1. W3TaS7Te (P1), neutral sulfur-site vacancy (VS) (site 4 of 7), 24 atoms per supercell: r2SCAN+D3(BJ) mean radial shift ⟨Δr⟩ of the defect's first neighbours (negative if inward) -0.081 angstrom, displacement d_max of the most displaced host atom 0.135 angstrom
2. C16H15NOS (P1): r2SCAN+rVV10 principal EFG component Vzz at the O site -16.9 ×10²¹ V/m², O-site field-gradient asymmetry parameter 0.16, O quadrupolar coupling constant CQ (absolute value) 10.4 MHz, frequency of the uppermost O NQR line 3.12 MHz, principal EFG component Vzz at the N site -11.3 ×10²¹ V/m², N-site field-gradient asymmetry parameter 0.01
3. Tb2GaAlO6 (P21/c), (010) surface, against: SiC: band alignment (HSE06, as a correction to r2SCAN) (remark: about 0.5 eV more on a face of like energy; 4f levels left out) CBO with respect to cubic SiC (HSE06) 3.45 eV
4. Bi4Mg5Ba (P-3m1), hydrogen interstitial (H_i), at the chemical potential limit most favorable to the defect: r2SCAN+rVV10 with HSE06 band edges E_form at the VBM (q = +1) 1.36 eV, E_form at the VBM (q = -1) 2.13 eV
5. Ni4YP2 (P42/mnm): r²SCAN principal EFG component Vzz at the P site 2.56 ×10²¹ V/m², P-site field-gradient asymmetry parameter 0.73
6. MoV2O6(100) surface (P42/mnm), film thickness 7.0 Å: r2SCAN+rVV10 magnetization M 0.37 μB per atom
7. Y3BiO7 (P-1), (102) surface, ending in 3 O over 3 O and O, from the bulk band edges: HSE surface electron affinity 4.39 eV
8. Sn4CuIr3Sr2 (P-4m2): r²SCAN average volume per atom 22.4 Å³ per atom
9. Ga4ZnCu3Y2 (P-4m2): r²SCAN PDOS(EF) of yttrium 4d orbitals per eV per atom of Y 0.70, PDOS(EF) of copper 3d orbitals per eV per atom of Cu 0.11, PDOS(EF) of zinc 3d orbitals per eV per atom of Zn 0.014, PDOS(EF) of gallium 4s orbitals per eV per atom of Ga 0.033, PDOS(EF) of gallium 4p orbitals per eV per atom of Ga 0.35
10. SnThNa2Te4 (P2/m): r2SCAN+rVV10 principal EFG component Vzz at the Th site -12.1 ×10²¹ V/m², Th-site field-gradient asymmetry parameter 0.53, Th quadrupolar coupling constant CQ (absolute value) 909 MHz, frequency of the uppermost Th NQR line 260 MHz, principal EFG component Vzz at the Sn site 3.06 ×10²¹ V/m², Sn-site field-gradient asymmetry parameter 0.07
11. hexagonal Ru (0001) covered by cubic HfRu (111): r2SCAN+rVV10 work of separation (WoS) 4.52 J m⁻², closest atomic contact across the interface 2.49 angstrom, work function of the film minus that of the substrate -0.91 eV
12. Al2Ge2O7 (C2/c), (11-1) surface: r²SCAN γ_surf 1.18 J m⁻²
13. Ga3Os (P42/mnm): r2SCAN + SOC r2SCAN Eg w/ SOC 0.87 eV
14. WCaBO5 (C2/c): r2SCAN+U principal EFG component Vzz at the Ca site 6.88 ×10²¹ V/m², Ca-site field-gradient asymmetry parameter 0.63, Ca quadrupolar coupling constant CQ (absolute value) 6.78 MHz, frequency of the uppermost Ca NQR line 1.39 MHz, principal EFG component Vzz at the W site -21.3 ×10²¹ V/m², W-site field-gradient asymmetry parameter 0.40
15. monoclinic HfO2 (P21/c), titanium–nitrogen defect pair (Ti_Hf–N_i): HSE (remark: a lower state of Ti_Hf–N_i(-4) may be missing; Ti_Hf–N_i can rearrange into a lower defect; N_i(-3) can rearrange into a lower defect; the host may rearrange around N_i(-3); N_i can rearrange into a lower defect) pairing energy ((Ti_Hf–N_i)^4- from Ti_Hf^- + N_i^3-, positive = bound) -0.24 eV
16. Y5Se (Cm): r²SCAN mean net atomic charge of Y from Bader analysis 0.39 e, mean net atomic charge of Se from Bader analysis -1.68 e
17. SnGa2Se4(001) surface (Cccm), half a plane of Sn termination above Se, from the bulk band edges: HSE surface ionization potential 5.45 eV
18. GaSe (0001) [P-6m2] covered by cubic Cu (111), fit 2: r2SCAN+rVV10 (remark: this method failed a lab check: work of separation) work of separation (WoS) 0.610 J m⁻²
19. Re2PbO8 (P31m): r²SCAN number of electrons in occupied 6s states per Pb atom 1.9, barycentre of the filled part of the Pb 6s band referenced to the valence band edge Ev -4.51 eV, number of electrons in occupied 6p states per Pb atom 0.7, barycentre of the filled part of the Pb 6p band referenced to the valence band edge Ev -3.68 eV, number of electrons in occupied 5d states per Re atom 3.9, barycentre of the filled part of the Re 5d band referenced to the valence band edge Ev -4.39 eV
20. RhBiGeO6 (P-31c): r²SCAN principal EFG component Vzz at the Ge site 1.39 ×10²¹ V/m², Ge-site field-gradient asymmetry parameter 0.00, Ge quadrupolar coupling constant CQ (absolute value) 6.59 MHz, frequency of the uppermost Ge NQR line 1.10 MHz, principal EFG component Vzz at the O site -8.67 ×10²¹ V/m², O-site field-gradient asymmetry parameter 0.40
21. Ca4SeS3 (P4/mmm), electron transport: r2SCAN + SOC thermopower at 900 K for a doping level of 1e+18 cm⁻³ -644 μV/K, thermopower at 900 K for a doping level of 1e+19 cm⁻³ -446 μV/K, thermopower at 900 K for a doping level of 1e+20 cm⁻³ -253 μV/K, thermopower at 900 K for a doping level of 1e+21 cm⁻³ -94 μV/K
22. TaSi6C3Ge4 (R3m): PET-MAD-S 1.6 (machine-learned potential) average volume per atom 16.6 Å³ per atom
23. WF5 (C2/c), +2.4% (001) biaxial strain: rVV10 minimum optical phonon frequency ω_min at the Γ point (imaginary modes negative) 61.85 cm⁻¹
24. Bi3Ni4Y4Sb5 (P-4m2): r²SCAN dip position in the reflection spectrum 600 nm, reflectance at the dip 44 %
25. C24H30Cl4N4O2 (P-1): HSE theoretical electronic band gap 3.60 eV
26. Sr4BaTe5 (I4/mmm), electron transport: r2SCAN + SOC thermopower at 300 K for a doping level of 1e+18 cm⁻³ -442 μV/K, thermopower at 300 K for a doping level of 1e+19 cm⁻³ -251 μV/K, thermopower at 300 K for a doping level of 1e+20 cm⁻³ -102 μV/K, thermopower at 300 K for a doping level of 1e+21 cm⁻³ -23 μV/K
27. GaNiS2 (I212121): r²SCAN (remark: may be too low, without LO-TO splitting) highest lattice vibrational frequency 374 cm⁻¹
28. Ba2PdGe3 (Fmmm): r²SCAN density 6.10 g/cm³, energy above the lowest-energy combination of other phases -10 meV/atom, cohesive energy (E_coh) 4.04 eV/atom, DOS at the Fermi level 0.54 per eV per atom
29. PdZrAs (P31m), titanium-for-zirconium substitution (TiZr), sublattice concentration 1/9: GGA-PBEsol N(E) within ~0.4 eV of EF 0.613 states/eV per atom
30. SnSi6C (Pm): r²SCAN d_min(Sn–first shell) 2.541 angstrom, longest Sn bond length in the first coordination shell 2.616 angstrom
31. Ti2CSe (P63/mmc): r²SCAN dip position in the reflection spectrum 440 nm, reflectance at the dip 32 %
32. alpha-V2O5 (Pmmn): HSE (remark: doubtful: it relaxed to a cell whose proportions differ from the given one's by over 8%) theoretical largest Eg near the Fermi energy 3.647 eV, theoretical energy separation between the highest filled and lowest empty states 3.647 eV; vs measured: band gap 2.1 eV